DFT results

| compound | symmetry | theory | result |
|---|---|---|---|
| LaIrZnSn2 | P4/nmm, No. 129 | r²SCAN | unit cell volume 228.3 Å³; number of atoms in the cell 10 |
| BaRhZn2 | R3m, No. 160 | GGA-PBEsol | unit cell volume (hexagonal axes) 273.9 Å³; number of formula units Z 3; volume per atom 22.82 Å³ |
| PdSe2 | Pnnm, No. 58 | r²SCAN | unit cell volume 124.8 Å³; number of atoms in the cell 6 |
| ordered In0.75Ga0.25Bi | I-42m, No. 121 | GGA-PBEsol | unit cell volume 580.6 Å³; number of atoms in the cell 16 |